- orthorhombic VRh₂Cu [Ama2, no. 40]: r2SCAN+D3(BJ)-ATM+SOC density of states within about 0.2 eV of the Fermi level 0.490 states/eV per atom
- tetragonal Ta₈Ga [I4/mmm, no. 139]: MS0 density of states within about 0.2 eV of the Fermi level 0.943 states/eV per atom
- cubic MgLu₂Ag [Fm3̄m, no. 225]: OFR2 density of states within about 0.2 eV of the Fermi level 0.760 states/eV per atom, mean Fermi velocity 4.253 10⁵ m/s
- CuGaAl [P4/nmm]: DFT-LDA density of states within about 0.2 eV of the Fermi level 0.290 states/eV per atom
- hexagonal Pt₂GeSi₂ [P6₃/mmc, no. 194]: DFT-LDA density of states within about 0.2 eV of the Fermi level 0.329 states/eV per atom
- tetragonal CuAuSn [I4/mmm, no. 139], (001) in-plane biaxial strain of +3%: v2-sregTM density of states within about 0.2 eV of the Fermi level 0.339 states/eV per atom
- Ca2Pd3AgSn4 [P-4m2], on the lattice of Ca2Pd3AgGa4: LAK (remark: doubtful: the k-mesh, or the interpolation on it, may be too coarse) density of states within about 0.2 eV of the Fermi level 0.389 states/eV per atom
- rhombohedral FeNi₂Au [R3̄m, no. 166]: OFR2 density of states within about 0.2 eV of the Fermi level 0.957 states/eV per atom, mean Fermi velocity 3.399 10⁵ m/s, spin polarisation near the Fermi level -67.51 %, largest spin moment on one atom 2.909 μB